[r2SCAN] Hf3Mo2Si3 (P63/mcm): total magnetic moment per formula unit = 0.00 Bohr magnetons
[r2SCAN+rVV10] monoclinic UCs2S3 (C2/m): net moment per formula unit = 0.00 μB
[PBEsol+SOC] cubic Fe2NbMg (Fm-3m) (remark: another spin order may be lower): net moment = 0.93 μB/formula unit
[r2SCAN+rVV10] hexagonal ZrHfBr4 (P-6m2): total magnetic moment = 0.00 μB per formula unit
[r2SCAN] Al4C3 (P-3m1): magnetic moment per formula unit = 0.00 μB
[LAK] trigonal V3S4Se2 (P3m1) (remark: other calculations of this phase find no net moment): magnetic moment = 3.08 μB/formula unit
[r2SCAN] tetragonal SnNi2Ti2 (P4/mbm): total magnetic moment = 0.00 μB/formula unit
[PBE] trigonal CrTiSb2 (P-3m1) (remark: another spin order may be lower): net magnetic moment = 1.96 μB per formula unit
[r2SCAN] tetragonal Mn3V2Ti (P4/mmm): magnetic moment = 1.3 μB/formula unit
[revTPSS] cubic Fe3As (Pm-3n): magnetic moment per formula unit = 7.27 μB
[r2SCAN] La6CoHg2 (Amm2): magnetic moment per formula unit = 0.00 μB
[r2SCAN] SrSn2P2 (P63/mmc): net magnetic moment = 0.00 μB/formula unit
[PBE] Sc4Mn3Fe5 (P63/mmc) (remark: another spin order may be lower): magnetic moment = 7.51 μB per formula unit
[r2SCAN+rVV10] Cs2WO4 (C2/m): total magnetic moment per formula unit = 0.00 Bohr magnetons
[r2SCAN] tetragonal Ta9S5 (P4/nmm): total spin moment per formula unit = 0.00 μB
[r2SCAN+rVV10] trigonal TaInS2 (P3m1): net moment = 0.00 μB/formula unit
[r2SCAN+rVV10] rhombohedral (PH4)Br·3HF (R3): magnetic moment = 0.00 μB/formula unit
[r2SCAN+rVV10] monoclinic Pb8Ca3Sr3S14 (Pm): total magnetic moment = 0.00 μB per formula unit
[r2SCAN+U] tetragonal sodium ferrite (I-4m2): magnetic moment = 0.00 μB per formula unit
[r2SCAN+rVV10] tetragonal CdTl2GeS4 (I-42m): total spin moment per formula unit = 0.00 μB
[optB86b-vdW] Dy15Mg2I16Cl31 (P1) (remark: 4f moments left out): magnetic moment per formula unit = 0.00 μB
[r2SCAN] triclinic ReCa4N4 (P-1): magnetic moment per formula unit = 0.00 μB
[r2SCAN+rVV10] Ta3MoCN3 (Pmm2): total spin moment = 0.00 μB per formula unit
[HSE06] monoclinic Sn2OF5 (C2/m): magnetic moment per formula unit = 0.00 μB